Within r2SCAN+U+rVV10, Cs3MnCl7 (P4/mbm) is found to have a mean Bader charge (Cs) of 0.88 e, a mean Bader charge (Mn) of 1.67 e and a mean Bader charge (Cl) of -0.61 e.

Within r2SCAN with HSE06 band edges, the Ca_Ba defect in Ba2CaF6 (Immm) (in the growth that favours it most) (remark: further charges may be stable) is found to have a formation energy with Fermi level at valence band top (charge 0) of 0.06 eV.

Within HSE06 + spin-orbit coupling, valence-band holes in Sr2InTaO6 (C2/m) is found to have a Seebeck coefficient at 300 K (doping 1e+18 per cm³) of 735 μV/K, a Seebeck coefficient at 300 K (doping 1e+19 per cm³) of 538 μV/K, a Seebeck coefficient at 300 K (doping 1e+20 per cm³) of 343 μV/K and a Seebeck coefficient at 300 K (doping 1e+21 per cm³) of 166 μV/K.

Within r2SCAN meta-GGA, TaNbB4 (Immm) is found to have a quadrupole coupling size (Nb) of 34.4 MHz, a highest NQR line (Nb) of 5.74 MHz, a field gradient Vzz (B) of 0.05 ×10²¹ V/m², a field gradient's asymmetry (B) of 0.07, a quadrupole coupling size (B) of 0.049 MHz and a highest NQR line (B) of 0.024 MHz.